Simulation summary

Q: What does DFT (r2SCAN) give for Li4Tl3Pb [I4/mmm]?
A: The absorption cross section per unit volume of a small sphere in water from 400 to 700 nm is 6.6 μm²/μm³ and the absorption cross section per unit volume of a small sphere in water from 700 to 1350 nm is 0.74 μm²/μm³.

Q: What does DFT (r2SCAN) give for trigonal AgAuF [#156]?
A: The absorption cross section per unit volume of a small sphere in water from 400 to 700 nm is 21 μm²/μm³ and the absorption cross section per unit volume of a small sphere in water from 700 to 1350 nm is 14 μm²/μm³.

Q: What does DFT (r2SCAN) give for orthorhombic CoHfSi₃ [#65]?
A: The absorption cross section per unit volume of a small sphere in water from 400 to 700 nm is 11 μm²/μm³ and the absorption cross section per unit volume of a small sphere in water from 700 to 1350 nm is 5.5 μm²/μm³.

Q: What does DFT (r2SCAN) give for hexagonal Cu₃Ga₃Rh [#176]?
A: The absorption cross section per unit volume of a small sphere in water from 400 to 700 nm is 16 μm²/μm³ and the absorption cross section per unit volume of a small sphere in water from 700 to 1350 nm is 5.5 μm²/μm³.

Q: What does DFT (r2SCAN) give for hexagonal Ag₃CaIn₂ [#194]?
A: The absorption cross section per unit volume of a small sphere in water from 400 to 700 nm is 13 μm²/μm³ and the absorption cross section per unit volume of a small sphere in water from 700 to 1350 nm is 4.6 μm²/μm³.

Q: What does DFT (r2SCAN) give for hexagonal Ba₃CaGa₃ [#194]?
A: The absorption cross section per unit volume of a small sphere in water from 400 to 700 nm is 16 μm²/μm³ and the absorption cross section per unit volume of a small sphere in water from 700 to 1350 nm is 4.8 μm²/μm³.

Q: What does DFT (r2SCAN) give for Hf3Sn [P63/mmc]?
A: The absorption cross section per unit volume of a small sphere in water from 400 to 700 nm is 15 μm²/μm³ and the absorption cross section per unit volume of a small sphere in water from 700 to 1350 nm is 4.6 μm²/μm³.

Q: What does DFT (r2SCAN) give for tetragonal AsMgPd₆ [#123]?
A: The absorption cross section per unit volume of a small sphere in water from 400 to 700 nm is 12 μm²/μm³ and the absorption cross section per unit volume of a small sphere in water from 700 to 1350 nm is 3.8 μm²/μm³.

Q: What does r²SCAN+rVV10 give for rhombohedral Ca₂PdSi [#160]?
A: The absorption cross section per unit volume of a small sphere in water from 400 to 700 nm is 44 μm²/μm³ and the absorption cross section per unit volume of a small sphere in water from 700 to 1350 nm is 7.2 μm²/μm³.

Q: What does DFT (r2SCAN) give for trigonal CCrGaTa [#164]?
A: The absorption cross section per unit volume of a small sphere in water from 400 to 700 nm is 11 μm²/μm³ and the absorption cross section per unit volume of a small sphere in water from 700 to 1350 nm is 4.3 μm²/μm³.

Q: What does DFT (r2SCAN) give for Y3Pt8Au [R3m]?
A: The absorption cross section per unit volume of a small sphere in water from 400 to 700 nm is 13 μm²/μm³ and the absorption cross section per unit volume of a small sphere in water from 700 to 1350 nm is 5.3 μm²/μm³.

Q: What does DFT (r2SCAN) give for monoclinic Ag₄Al₂Zn₅ [#10]?
A: The absorption cross section per unit volume of a small sphere in water from 400 to 700 nm is 9.7 μm²/μm³ and the absorption cross section per unit volume of a small sphere in water from 700 to 1350 nm is 2.6 μm²/μm³.